When monoclinic S4TeZr (P2/m) is calculated with LDA, the volume of the conventional unit cell is 133.0 Å³ and the number of formula units Z is 1.
We ran PET-MAD-S 1.6 (machine-learned potential) on rhombohedral Cd2S4Se3Zn5 (R3m) and found that its unit cell volume (hexagonal axes) is 943.6 Å³ and its number of formula units Z is 3.
We ran PBEsol on spinel MgIn2O4 (Fd-3m) and found that its unit cell volume (Z = 8) is 717.7 Å³.
We ran vdW-DF-cx on WZnAl2 (I4/mmm) and found that its unit-cell volume is 117.7 Å³ and its number of formula units Z is 2.
We ran r2SCAN+rVV10 on tetragonal F2ILiPb (P4mm) and found that its cell volume V is 106.6 Å³, its number of atoms in the cell is 5 and its volume per atom is 21.33 Å³.
We ran rev-vdW-DF2 on trigonal Pt3S6Se4Ti2 (P3m1) and found that its unit-cell volume is 296.7 Å³ and its number of atoms in the cell is 15.
We ran vdW-DF2 on rhombohedral BiHf2N (R3m) and found that its unit cell volume (hexagonal axes, Z = 3) is 230.2 Å³.
When orthorhombic As4Cu3Y2 (Cmcm) is calculated with r2SCAN+rVV10, the volume of the unit cell (Z = 4) is 637.6 Å³.